Computed values

formula	symmetry	functional	result
CuInLa2Si2	P-6m2, No. 187	DFT (PBEsol)	unit cell volume (Z = 1) 136.4 Å³
Gd2Ru3Ge5	Ibam	PBE+U	unit-cell volume 723.2 Å³; number of formula units Z 4
Ba3NbS9SrTa	P3m1, No. 156	DFT (PBEsol)	conventional cell volume 398.9 Å³; number of atoms in the cell 15
AlGa3Ti5	P6_3/mcm, No. 193	r2SCAN meta-GGA	unit cell volume 286.6 Å³; number of formula units Z 2
PtAgCu2Al6	P3m1	DFT (PBEsol)	unit-cell volume 156.4 Å³; number of atoms in the cell 10; volume per atom 15.64 Å³
EuGe3	P6_3/mmc, No. 194	r2SCAN meta-GGA	volume of the conventional unit cell 173.9 Å³; number of atoms in the cell 8
AgAl2LaZn	I-4m2, No. 119	r²SCAN+D4	unit cell volume 206.2 Å³; number of formula units Z 2
FeInTi2	P-1, No. 2	r2SCAN meta-GGA	volume of the conventional unit cell (Z = 2) 132.0 Å³
AlInS2	R-3m	MACE-MPA-0 (machine-learned potential)	unit cell volume (hexagonal axes, 12 atoms) 254.5 Å³; volume per atom 21.20 Å³
WTiTe4	P-6m2	rev-vdW-DF2	unit cell volume 157.1 Å³; number of atoms in the cell 6; volume per atom 26.18 Å³
H6MgSr2	P-3m1, No. 164	r2SCAN meta-GGA	cell volume (9 atoms) 108.5 Å³
Pb2SeSnTe2	Immm, No. 71	DFT (PBEsol)	cell volume V (Z = 2) 373.1 Å³
SrCa4Bi2O2	Pmm2	AM05	volume of the conventional unit cell 222.6 Å³; number of atoms in the cell 9
CaSb2Te4	R-3m	HSE06 hybrid DFT	unit-cell volume (hexagonal axes, Z = 3) 740.9 Å³
potassium thioantimonate (K3SbS4)	Cmc2_1, No. 36	RPBE	cell volume V (Z = 4) 1079 Å³
CaHgAs	P63/mmc	SevenNet-0 (machine-learned potential)	cell volume V (Z = 2) 147.6 Å³; volume per atom 24.60 Å³
ordered BeTe0.25Se0.75	R3m, No. 160	vdW-DF-cx	unit cell volume (hexagonal axes) 443.3 Å³; number of atoms in the cell 24
ordered NaAgSe0.5Te0.25S0.25	I4mm, No. 107	PET-OMAD-S (machine-learned potential)	unit cell volume (24 atoms) 519.8 Å³
CFI3	Pnma, No. 62	r²SCAN+D3(BJ)	volume of the unit cell (Z = 4) 640.0 Å³; volume per atom 32.00 Å³
TiV3O8	Imm2	DFT (PBE)	volume of the unit cell (48 atoms) 488.9 Å³; volume per atom 10.19 Å³
Br2Cl2Os	P-31m, No. 162	r2SCAN meta-GGA	unit-cell volume (Z = 3) 436.8 Å³
WSiC2	P3m1	PET-OMat-S (machine-learned potential)	unit cell volume (Z = 1) 46.94 Å³
Hg4SSe2Te	Amm2, No. 38	r2SCAN meta-GGA	volume of the unit cell 481.5 Å³; number of formula units Z 2
Pt2NiAg3	C2/m	r²SCAN+rVV10	cell volume V 180.7 Å³; number of formula units Z 2
cubic KO3Os	-	HSE06 hybrid DFT	unit-cell volume 57.74 Å³; number of formula units Z 1
CdHg2STe2	Cmc2_1, No. 36	r²SCAN+rVV10	cell volume 750.2 Å³; number of atoms in the cell 24
MoSiO2(PO4)	P21/c	r²SCAN+U+rVV10	unit cell volume 429.1 Å³; number of formula units Z 4; volume per atom 11.92 Å³
Co3CrTa2	R-3m, No. 166	DFT (PBEsol)	volume of the conventional unit cell (hexagonal axes, 18 atoms) 224.7 Å³
H2NaPd3	P4/mmm, No. 123	r2SCAN meta-GGA	cell volume V 67.68 Å³; number of atoms in the cell 6; volume per atom 11.28 Å³
magnesium germanium phosphide (MgGeP2)	Fdd2, No. 43	r2SCAN meta-GGA	cell volume (32 atoms) 703.6 Å³
NbO4P	C2/c, No. 15	LAK	unit cell volume (24 atoms) 355.3 Å³
KY6O6	I4/mmm	r²SCAN+rVV10	unit cell volume 631.0 Å³; number of atoms in the cell 26